Computed values

[r²SCAN] Zn3MoN4 (space group I-42m): volume of the conventional unit cell (Z = 2) = 192.8 Å³
[HSE] Ba3Ta2O8 (space group R-3m): volume of the unit cell (hexagonal axes) = 686.8 Å³, number of formula units Z = 3
[LDA] CdZnO2 (space group P3m1): unit cell volume = 53.73 Å³, number of formula units Z = 1
[GGA-PBEsol] monoclinic Sr3CaCd4P6 (space group Cm): unit cell volume = 649.5 Å³, number of formula units Z = 2, volume per atom = 23.20 Å³
[GGA-PBE] cassiterite (tin(IV) oxide): unit cell volume = 77.30 Å³, number of atoms in the cell = 6
[GGA-PBE] Cd2Zn2S3Te (space group Pmm2): unit cell volume = 201.8 Å³, number of formula units Z = 1, volume per atom = 25.22 Å³
[GGA-PBE] Li2AsPS6 (space group Cm): unit-cell volume (Z = 2) = 449.4 Å³
[r²SCAN] orthorhombic Be3In2O4 (space group Cmm2): cell volume (144 atoms) = 1642 Å³
[r²SCAN0] monoclinic Cs15Ca16AuI16Br32 (space group Cm): unit cell volume = 6326 Å³, number of formula units Z = 2
[MACE-MPA-0 (machine-learned potential)] cubic AuNiSb (space group F-43m): cell volume V = 226.7 Å³, number of formula units Z = 4
[GGA-PBEsol] orthorhombic Rh2PtCuAl4 (space group C222): unit cell volume = 217.2 Å³, number of atoms in the cell = 16
[mBEEF] hexagonal BaMg3 (space group P6_3/mmc): unit-cell volume = 272.3 Å³, number of atoms in the cell = 8